Computed values

We ran N12 on MgCdZn2O4 (Cmmm) ([010]–[001] shear strain: +1.5%) (remark: without LO-TO splitting) and found that its maximum zone-center phonon frequency (no LO-TO splitting) is 549 1/cm.
We ran G0W0 with spin-orbit coupling on Li7I8 (C2) and found that its calculated energy band gap is 3.85 eV.